Q: What does r²SCAN give for HfTaVC2 (C2)?
A: The unit-cell volume (Z = 2) is 130.1 Å³.

Q: What does PET-OMAD-S (machine-learned potential) give for hcp Ag?
A: The volume of the conventional unit cell is 33.28 Å³ and the number of atoms in the cell is 2.

Q: What does r²SCAN give for Li6CuB4O10 (P-1)?
A: The unit-cell volume is 589.7 Å³, the number of atoms in the cell is 63 and the volume per atom is 9.360 Å³.

Q: What does DFT-LDA give for Ba2TiSnO6 (P4/mmm)?
A: The cell volume V (Z = 1) is 130.4 Å³ and the volume per atom is 13.04 Å³.